Hf3Te2 (I4/mmm) was studied in r2SCAN+rVV10 (remark: metallic, and in good metals electrons carry most of the heat), where its electronic thermal conductivity by Wiedemann Franz at 300 K (r2SCAN) equals 12 W/(m K), its bulk over shear modulus equals 1.46, its longitudinal sound speed equals 3.17 km/s, its transverse sound speed equals 1.90 km/s, its mean sound speed equals 2.10 km/s, its Debye temperature equals 214 K and its minimum lattice thermal conductivity equals 0.46 W/(m K).
Within r2SCAN meta-GGA, orthorhombic Ba3Al2Si2 (Immm) (remark: metallic, and in good metals electrons carry most of the heat) is found to have an electronic thermal conductivity by Wiedemann Franz at 300 K of 8.3 W/(m K), a bulk over shear modulus of 1.62, a longitudinal sound speed of 4.17 km/s, a transverse sound speed of 2.43 km/s, a mean sound speed of 2.69 km/s, a Debye temperature of 253 K and a minimum lattice thermal conductivity of 0.50 W/(m K).
Within r2SCAN meta-GGA, tetragonal Ti8CuAg3 (P4/mmm) (remark: metallic, and in good metals electrons carry most of the heat) is found to have an electronic thermal conductivity by Wiedemann Franz at 300 K of 19 W/(m K), a bulk over shear modulus of 2.36, a longitudinal sound speed of 5.50 km/s, a transverse sound speed of 2.86 km/s, a mean sound speed of 3.20 km/s, a Debye temperature of 373 K and a minimum lattice thermal conductivity of 0.96 W/(m K).